Simulation summary

Crystal	Symmetry	Case	Method	Remark	Result
orthorhombic Hf3SSe	Cmcm	-	PET-OMat-S (machine-learned potential)	-	lowest optical phonon frequency at Γ (imaginary shown as negative) 57.93 1/cm
YHfAl6	P-6m2	-	GGA-PBEsol	-	lowest optical phonon frequency at Γ (imaginary shown as negative) 107.9 1/cm; e-ph resistivity at 300 K (I ∥ ab) 96.68 μΩ-cm; phonon-induced electrical resistivity in the c direction at 300 K 38.68 μΩ-cm; electron-phonon mass enhancement parameter λ 0.451; electron mean free path λ (300 K) 5.903 nm
monoclinic Mo2SSe2Te3W	Cm	ε_biax = -3% in the (001) plane	rVV10	-	lowest optical phonon frequency at Γ (imaginary shown as negative) 81.89 1/cm
trigonal In3PSb2	P3m1	-	GGA-PBEsol	metallic, and in good metals electrons carry most of the heat; the lattice part leaves out scattering by electrons, so may be too high	lowest optical phonon frequency at Γ (imaginary shown as negative) 29.66 1/cm; directionally averaged lattice thermal conductivity κ_L at 300 K 8.434 W m-1 K-1; lattice thermal conductivity perpendicular to the c axis at 300 K 8.668 W m-1 K-1; κ_ph ∥ c at 300 K 7.966 W m-1 K-1; Tr(κ_L)/3 at 300 K with zero isotopic mass variance 8.472 W m-1 K-1
hexagonal AlAsHNa	P6_3mc	6 GPa	r²SCAN	-	lowest optical phonon frequency at Γ (imaginary shown as negative) 79.99 1/cm; direction-averaged optical dielectric constant 5.957; zero-frequency electronic refractive index (directional average) 2.441; optical anisotropy Δn (n_e − n_o) -0.400
orthorhombic NbSi2	Cmcm	ε_biax = -1.2% in the (001) plane	r²SCAN	-	lowest optical phonon frequency at Γ (imaginary shown as negative) 105.6 1/cm
Rb2AuH5	I4mm	+1.2% biaxial strain in the (001) plane	WC	-	lowest optical phonon frequency at Γ (imaginary shown as negative) 60.53 1/cm
rhombohedral AlCa4Ga2	R-3m	-	GGA-PBEsol	-	lowest optical phonon frequency at Γ (imaginary shown as negative) 88.15 1/cm; e-ph resistivity at 300 K (I ∥ ab) 34.72 μΩ-cm; phonon-induced electrical resistivity in the c direction at 300 K 50.42 μΩ-cm; electron-phonon mass enhancement parameter λ 0.299; electron mean free path λ (300 K) 6.994 nm
rhombohedral Pb3S4Sn	R-3m	8 GPa	GGA-PBEsol	-	lowest optical phonon frequency at Γ (imaginary shown as negative) 51.95 1/cm
Cs2ZrSe3	Cmcm	-	HSE	-	lowest optical phonon frequency at Γ (imaginary shown as negative) 23.56 1/cm
MgVO3	Cmcm	-3% uniaxial strain along [001]	GGA-PBEsol	-	lowest optical phonon frequency at Γ (imaginary shown as negative) 91.30 1/cm
Cs2PbF2At2	I4/mmm	at 1.5 GPa	r²SCAN	-	lowest optical phonon frequency at Γ (imaginary shown as negative) -90.08 1/cm; direction-averaged optical dielectric constant 4.122; zero-frequency electronic refractive index (directional average) 2.030; optical anisotropy Δn (n_e − n_o) 0.392
orthorhombic AlCu3Zn2	Cmmm	-	PET-OMat-S (machine-learned potential)	-	lowest optical phonon frequency at Γ (imaginary shown as negative) 23.98 1/cm
hexagonal CGeW2	P6_3/mmc	-	r²SCAN	-	lowest optical phonon frequency at Γ (imaginary shown as negative) 59.79 1/cm
cubic Al3Cu	Pm-3n	-	SOGGA11	-	lowest optical phonon frequency at Γ (imaginary shown as negative) 58.94 1/cm
trigonal ordered Cd0.5Mg0.5S0.25Se0.75	P3m1	-	r2SCAN+D3(BJ)	-	lowest optical phonon frequency at Γ (imaginary shown as negative) 30.23 1/cm; direction-averaged optical dielectric constant 4.997; zero-frequency electronic refractive index (directional average) 2.235
rock-salt InN	Fm-3m	-0.8% biaxial strain in the (110) plane	optB88-vdW	-	lowest optical phonon frequency at Γ (imaginary shown as negative) 239.3 1/cm
tetragonal SrTiO3	I4/mcm	+3.6% shear strain between [110] and [001]	HSE	doubtful: two programs disagree under PBEsol	lowest optical phonon frequency at Γ (imaginary shown as negative) -129.3 1/cm
cubic AgCd2Sc	Fm-3m	ε_biax = +0.8% in the (111) plane	GGA-PBEsol	-	lowest optical phonon frequency at Γ (imaginary shown as negative) 104.3 1/cm
Ti3MoIr2	Cmmm	-1% biaxial strain in the (001) plane	HSE	-	lowest optical phonon frequency at Γ (imaginary shown as negative) 117.8 1/cm
Na2In2OSe3	C2	on the lattice of Na2Ga2OSe3	GGA-PBEsol	-	lowest optical phonon frequency at Γ (imaginary shown as negative) 54.23 1/cm
tetragonal CuTi5	P4/mmm	-	GGA-PBEsol	-	lowest optical phonon frequency at Γ (imaginary shown as negative) 99.45 1/cm; e-ph resistivity at 300 K (I ∥ ab) 63.38 μΩ-cm; phonon-induced electrical resistivity in the c direction at 300 K 96.12 μΩ-cm; electron-phonon mass enhancement parameter λ 0.839; electron mean free path λ (300 K) 1.826 nm
rhombohedral C2N2TaZr3	R-3m	+3% biaxial strain parallel to (0001), zero out-of-plane strain	r²SCAN	-	lowest optical phonon frequency at Γ (imaginary shown as negative) 99.37 1/cm
tetragonal AlGa2P3	I-4m2	1.5 GPa	r²SCAN	-	lowest optical phonon frequency at Γ (imaginary shown as negative) 103.3 1/cm; directionally averaged lattice thermal conductivity κ_L at 300 K 53.63 W m-1 K-1; lattice thermal conductivity perpendicular to the c axis at 300 K 57.71 W m-1 K-1; Tr(κ_L)/3 at 300 K with zero isotopic mass variance 55.39 W m-1 K-1